Calculated properties

NaNbO3 in Pm-3m, at 4 GPa; r2SCAN+D3(BJ) (remark: doubtful); harmonic average of the effective mass of holes over crystal directions: 1.557 mₑ
HgSiCl6 in R-3, rhombohedral; GLLB-SC; harmonic average of the effective mass of holes over crystal directions: 1.504 mₑ